## rhombohedral Pb2CdSnTe4 in R3m, No. 160, uniaxial [0001] strain of +1%
GGA-PBEsol results
volume per atom: 31.2 Å3/atom

## orthorhombic C10H10Br2CdN2S2 in Fdd2, No. 43
r2SCAN+rVV10 results
C 2p orbital occupancy per atom: 2.7
carbon 2p band centre (filled states only, valence band top at zero): -5.40 eV
S 3p orbital occupancy per atom: 4.5
sulfur 3p band centre (filled states only, valence band top at zero): -1.78 eV
Br 4p orbital occupancy per atom: 5.7
bromine 4p band centre (filled states only, valence band top at zero): -1.36 eV

## triclinic Ag2CuPO4 in P1, No. 1
r²SCAN results
largest linear electro-optic coefficient: 10.9 pm/V
maximum n³r: 126 pm/V
maximum electro-optic figure of merit n³r/ε (ε along the field): 12.7 pm/V

## monoclinic Hg3TeSe2 in Cc, No. 9
r2SCAN + spin-orbit coupling results
remark: The undoped crystal's own electrons and holes change the coefficient by 10 μV/K or more up to 10¹⁹ per cm³ at 300 K, up to 10²⁰ at 600 K and up to 10²⁰ at 900 K, and the second set's often at heavier doping and lower temperature too. Those values, of which some even have their sign reversed, hang on the gap, and on giving electrons and holes the same relaxation time. r2SCAN can close a real gap. HSE06 gives these bands a gap of 0.01 eV
S (undoped, τ ∝ 1/DOS, 300 K): -109 μV/K
S (undoped, τ ∝ 1/DOS, 600 K): -94 μV/K
S (undoped, τ ∝ 1/DOS, 900 K): -83 μV/K

## (110) cubic TiMnPtAl surface in F-43m, No. 216, 4.2 Å thin film
LDA results
remark: doubtful
work function: 4.22 eV

## monoclinic Bi2ZnVO6 in Cm, No. 8
r2SCAN+U results
antiferromagnetic-to-paramagnetic transition temperature: 2.1 K
molecular-field ordering temperature: 5.4 K
paramagnetic Curie–Weiss temperature: -6.7 K
bandwidth of spin-wave excitations: 3.1 meV
fastest spin-wave speed: 1.8 km/s

## trigonal Cd2PbSTe2 in P3m1, No. 156
MS-PBEl results
volume per atom: 35.3 Å3/atom

## tetragonal Co4Pt5Ni in P4/mmm, No. 123
GGA-PBEsol results
polycrystalline transverse sound velocity: 2.765 km/s
Debye temperature ΘD from the average sound velocity: 391.1 K

## tetragonal C8H9CuF8N4Sb in P4/nmm, No. 129
r2SCAN+rVV10 results
abs(m_spin) on Cu (SOC): 0.64 Bohr magnetons

## rhombohedral La12Ga6C in R-3, No. 148
r²SCAN results
average Bader charge of La: 1.02 e
average Bader charge of Ga: -1.71 e
average Bader charge of C: -1.96 e

## monoclinic K2Ag2ThS4 in C2/m, No. 12, uniaxial [100] strain of +1.6%
optB88-vdW results
volume per atom: 25.2 Å3/atom

## TlTeH in P-1, -0.8% biaxial strain in the (100) plane
rVV10 results
maximum first-shell bond length around hydrogen: 0.754 angstrom

## CaBiSe2F in P4/nmm
r2SCAN+rVV10 results
volume per atom: 23.5 Å3/atom

## BaAl4S7 in Pmn21, at 600 K
r²SCAN results
median mean free path of heat carriers: 1.2 nm
median speed of heat-carrying phonons: 1.5 km/s
median phonon lifetime (heat-carrying modes): 0.87 ps

## monoclinic Zr2V2C3 in C2/m, No. 12
r²SCAN results
V quadrupolar coupling magnitude: 6.08 MHz
highest-frequency V NQR line: 1.28 MHz

## orthorhombic Y2Co2SiC in Immm, No. 71
r²SCAN results
E_f: -0.54 eV/atom